Calculated properties

## Bi₃TeSe₆ in P2₁/m, #11
r2SCAN+rVV10 results
density: 6.72 g/cm³
energy above competing phases: 69 meV/atom
cohesive energy: 2.90 eV/atom
states at Fermi level: 0.05 per eV per atom

## Ga₃Co₄Ta in I4/mmm, #139
r²SCAN results
density: 10.56 g/cm³
energy above competing phases: 15 meV/atom
cohesive energy: 4.69 eV/atom
states at Fermi level: 0.27 per eV per atom

## CuN₂O₆ in P2₁/c, #14
r2SCAN+U+rVV10 results
density: 2.88 g/cm³
energy above competing phases: 30 meV/atom

## Fe₄Ca₃Ge₄ in I-43m, #217
r²SCAN results
density: 5.04 g/cm³

## melt-quenched amorphous Hf₀.₆₇Y₀.₁₉Zr₀.₁₄O₀.₈₁₈N₀.₇₂₅
r2SCAN+rVV10 results
remark: a learned potential made the glass
density: 8.415 g/cm³
Young's modulus: 151.727 GPa
mean coordination of the cations: 5.862
mean bond length: 2.173 Å
formation energy: -2.763 eV/atom

## Fe₂MnCr₄ in I4/mmm, #139
r²SCAN results
density: 6.90 g/cm³
energy above competing phases: 255 meV/atom
cohesive energy: 3.53 eV/atom
states at Fermi level: 0.59 per eV per atom

## PbNb₂Zr in P4₂/mmc, #131
r²SCAN results
density: 9.91 g/cm³
energy above competing phases: 166 meV/atom
cohesive energy: 5.33 eV/atom
states at Fermi level: 1.45 per eV per atom

## Sb₂Te₂S in R-3m, #166
r2SCAN+rVV10 results
density: 5.88 g/cm³
energy above competing phases: 2 meV/atom
cohesive energy: 2.92 eV/atom

## CuAgZnGeS4 in I-4
r²SCAN results
density: 4.553 g/cm³
mean distance to the nearest neighbour: 2.304 Å
lattice constant a: 5.359 Å
lattice constant c: 11.12 Å
mean distance from the Ge site to its 4 nearest neighbours: 2.254 Å

## Ga₂MgSiN₄ in Pmn2₁, #31
r²SCAN results
density: 4.69 g/cm³
energy above competing phases: 6 meV/atom
cohesive energy: 4.91 eV/atom

## Sc₃O₅ in C2/c, #15
r²SCAN results
density: 3.76 g/cm³
energy above competing phases: 129 meV/atom
cohesive energy: 6.78 eV/atom

## melt-quenched amorphous Ge₉Sb₃₉Se₅₂ (at.%)
r2SCAN+rVV10 results
remark: a learned potential made the glass
density: 5.183 g/cm³
Young's modulus: 20.879 GPa
mean coordination: 2.677
mean bond length: 2.629 Å
formation energy: -0.143 eV/atom

## Hf₄MgC₃N₂ in R-3m, #166
r²SCAN results
density: 11.09 g/cm³
energy above competing phases: 34 meV/atom
cohesive energy: 7.25 eV/atom
states at Fermi level: 0.09 per eV per atom

## Ga₆Zn₆Ag in Immm, #71
r²SCAN results
density: 7.01 g/cm³
energy above competing phases: 128 meV/atom
cohesive energy: 2.09 eV/atom
states at Fermi level: 0.31 per eV per atom

## Cd₃Ni₂ in P-3m1, #164
r²SCAN results
density: 8.763 g/cm³
mean distance to the nearest neighbour: 2.588 Å
lattice constant a: 4.347 Å
lattice constant c: 5.265 Å
mean distance from the Ni site to its 11 nearest neighbours: 2.729 Å

## TiPd₃O₈ in Pm, #6
r²SCAN results
density: 5.91 g/cm³
energy above competing phases: 31 meV/atom
cohesive energy: 4.45 eV/atom